## orthorhombic ordered ZnS0.5Se0.25Te0.25 (space group Amm2)
DFT-PBEsol results
cell volume V: 352.7 Å³
number of atoms in the cell: 16

## orthorhombic W3VCN (space group Imm2)
HSE12s results
cell volume V (12 atoms): 138.1 Å³

## B2PSb (space group R3m)
DFT-PBEsol results
cell volume V (hexagonal axes): 175.4 Å³
number of formula units Z: 3

## Heusler ScPd2Al (space group Fm-3m)
DFT (LDA) results
cell volume V: 243.0 Å³
number of formula units Z: 4